DFT results

[DFT (r2SCAN)] trigonal Co3Ag6Sn2Bi (space group P3m1): unit-cell volume (Z = 1) = 213.4 Å³